First-principles data

We ran r²SCAN on a neutral vacant Ca site in tetragonal Au3 Ca5 (#140) (Ca-rich chemical potential, lattice site 4c, frac. coords. [0, 0, 0]) and found that its formation energy of the unrelaxed defect is 1.71 eV.

We ran r²SCAN+rVV10 on a neutral vacant Bi site in monoclinic Bi1 S6 Sb3 (#11) (Bi-rich conditions) and found that its formation energy of the unrelaxed defect is 4.08 eV.